formula, symmetry, system, functional, remark, result
Fm-3m Cs2GeF6(111) deposited on P-3m1 Pd3P2S8(0001), -, -, r²SCAN+rVV10, -, work of separation (WoS) 0.0825 J/m2; shortest interatomic distance across the interface 3.05 Å; interface dipole barrier -0.182 eV
tetragonal LaMnAs2, "P4/nmm, tetragonal", -, r2SCAN, -, EF-referenced center of mass of the occupied As 4s partial DOS -11.09 eV; As 4p electron count per atom (filled states) 3.7; EF-referenced center of mass of the occupied As 4p partial DOS -3.19 eV
triclinic C14H18CuMo4N10O13, "P-1, triclinic", -, r²SCAN+rVV10, -, minimum N–H interatomic distance 1.02 Å; minimum C–H interatomic distance 1.07 Å; minimum C–N interatomic distance 1.31 Å; minimum Mo–O interatomic distance 1.70 Å; minimum Cu–N interatomic distance 1.94 Å
AlN, -, Mg substituting for Al neighboring an Al-site vacancy (Mg_Al–V_Al), HSE06, Mg_Al–v_Al can rearrange into a lower defect, metastable (+/0) CTL above the VBM 0.33 eV; metastable (+/0) CTL below the CBM 5.27 eV
orthorhombic La4PtPd3, "Pmm2, orthorhombic", "In substituting for Pd (In_Pd) (site 2 of 3), 16.7% In", r2SCAN, -, unit-cell edge length a 4.065 Å; b-axis lattice constant 4.731 Å; unit-cell parameter c 11.01 Å; average distance from the impurity site to the 9 nearest atoms 3.158 Å; volume change per atom 3.646 %
Na2NiZnO4, P2/m, -1.2% uniaxial strain along [100], PET-MAD-S 1.6 (machine-learned potential), -, frequency of the lowest Γ-point optical mode (negative values denote imaginary frequencies) 154.4 cm⁻¹
monoclinic C6H9AlF3NO, "P2_1/c, monoclinic", -, r²SCAN+D4, doubtful: it includes the strain energy of another functional's geometry, heat of formation -0.9 eV/atom
rhombohedral Na5AgAl2F12, "R3, rhombohedral", -, r2SCAN, -, total magnetic moment per atom 0.0 μ_B/atom
orthorhombic ordered Mg0.25Hg0.75S0.25Te0.75, "Pmm2, orthorhombic", -, r2SCAN, -, volume per atom 32 Å3/atom
orthorhombic Ag2HgSiSe2S2, "Fmm2, orthorhombic", electrons as charge carriers, HSE06 with spin–orbit coupling, -, maximum PF/τ at room temperature 1.7 ×10¹⁰ W/(m K² s); maximum PF/τ at 600 K 6.8 ×10¹⁰ W/(m K² s); maximum PF/τ at 900 K 17 ×10¹⁰ W/(m K² s)
tetragonal K2SnCl6, -, -, HSE06, -, computed minimum direct band gap 4.02 eV; computed band-gap energy (incl. SOC) 4.00 eV; computed minimum direct band gap with spin-orbit coupling 4.00 eV
monoclinic Sr2VN3, "C2/c, monoclinic", "N-site vacancy (v_N), site 8f at 0.22 0.34 0.37, in the growth that favours it most", r²SCAN with HSE06 band edges, further charges may be stable, ΔEf(q = +3) with the Fermi energy at the VBM -3.07 eV; ΔEf(q = +2) with the Fermi energy at the VBM -2.10 eV; ΔEf(q = +1) with the Fermi energy at the VBM -1.31 eV